Calculations on Sc3IrO (space group Cmcm, no. 63) with DFT-r2SCAN yield an electrons outside the atoms per formula unit of 0.10.
With DFT (LDA), we obtain for NiAgMn3 (space group Cm, no. 8) (remark: doubtful: it includes the strain energy of another functional's geometry) a formation energy of 0.54 eV/atom.
Calculations on Sr6CoRu2O12 (space group C2/m, no. 12) with r2SCAN+U yield a highest phonon frequency of 784 cm-1, a highest longitudinal phonon frequency at gamma of 784 cm-1, a mean phonon frequency of 293 cm-1, a Debye temperature of the mean phonon frequency of 561 K, a widest phonon gap of 20 cm-1 and a zero point energy of 54.4 meV/atom.
With r2SCAN+rVV10, we obtain for TiSe3 (space group P21/m, no. 11) (T = 300 K) a cubic forces at classical thermal displacements percent of harmonic of 19, a four phonon percent of heat carrying phonons scattering of 13 and a tunnelling percent of conductivity of 3.
Calculations on Ag6Zn6Bi (space group Immm, no. 71) with DFT-r2SCAN yield a reflectance (450 nm) of 73 %, a reflectance (550 nm) of 72 %, a reflectance (633 nm) of 73 % and a reflectance (650 nm) of 73 %.
With DFT-r2SCAN, we obtain for CaAl2B28 (space group P1, no. 1) a hole mass (at 20° from [1−11]) of 0.61 m_e, a hole mass (at 7° from [011]) of 1.6 m_e and a hole mass (at 5° from [110]) of 4.2 m_e.
Calculations on La2O2(O2) (space group C2/m, no. 12) with DFT-r2SCAN yield a highest phonon frequency of 907 cm-1, a mean phonon frequency of 283 cm-1, a Debye temperature of the mean phonon frequency of 542 K, a widest phonon gap of 370 cm-1, a zero point energy of 52.5 meV/atom and an isochoric specific heat at 298 K of 0.368 J/(g K).
Calculations on Ra2HfO4 (space group Pnma) with DFT-HSE06 yield a net magnetic moment of 0.00 μB/atom.